Calculated properties

RhBi$_{3}$(101) in Pnma, #62, terminated by Bi over Bi, Bi and Bi by r2SCAN+rVV10 -> workfunction 3.88 eV
ReAl6 in Cmcm, (001) surface, ending in 2 Al over Al by DFT-r2SCAN -> workfunction 4.48 eV
Fe$_{5}$Al$_{2}$Si(001) in I4/mmm, #139, terminated by 2 Al over 2 Fe by DFT-r2SCAN -> workfunction 3.83 eV
Nb$_{4}$W$_{3}$Mo$_{4}$(110) in C2/m, #12, slab thickness = 4.4 Å by DFT-PBEsol -> workfunction 4.30 eV